Calculated properties

r2SCAN meta-GGA run on Nb2MnGa3 (R-3m) finished: shear modulus = 102 GPa, Young's modulus = 250 GPa, Poisson ratio = 0.23, density = 8.18 g/cm³, hydrostatic bulk modulus = 155 GPa, universal anisotropy index = 0.03
r²SCAN+rVV10 run on triclinic C₉H₁₆CuN₂O₇ (P1̄) finished: electrons per atom (filled shells, N 2p) = 3.8, band centre from the valence band top (filled shells, N 2p) = -5.42 eV, electrons per atom (filled shells, H 1s) = 0.5, band centre from the valence band top (filled shells, H 1s) = -6.39 eV, electrons per atom (filled shells, Cu 3d) = 9.3, band centre from the valence band top (filled shells, Cu 3d) = -1.96 eV